{"compound": "La2 Pd2 Zn1", "space_group": "C2/m, No. 12", "method": "PBEsol", "cell volume per atom [A^3/atom]": 22}
{"compound": "C9H12N2O6", "space_group": "P1, No. 1", "method": "r²SCAN+rVV10", "number of 2p electrons per nitrogen atom in filled states": 3.5, "centre of gravity of the occupied N 2p states with respect to the top of the valence band [eV]": -6.14}